InPO4 (I-4) by r2SCAN → electron effective mass m* 0.60 mₑ
CuS2O7 (P-1), at 9 GPa by LDA+U (remark: doubtful) → electron effective mass m* 4.31 mₑ
Y3ONTe2 (Pnma) by r2SCAN → electron effective mass m* 0.81 mₑ
MgSiO3 (P2_1/c), +3% biaxial strain in the (100) plane by optB86b-vdW → electron effective mass m* 0.44 mₑ
ScVNi2Sn2 (Pmn2_1) by r2SCAN → electron effective mass m* 1.40 mₑ
In5GaSe3S3 (Cm), atomically thin sheet, 1 layer by optPBE-vdW → electron effective mass m* 0.21 mₑ
LiTaMo2O6 (R3) by r²SCAN+U → electron effective mass m* 5.80 mₑ
SrCa3Sn2 (Pmc21) by r2SCAN → electron effective mass m* 0.27 mₑ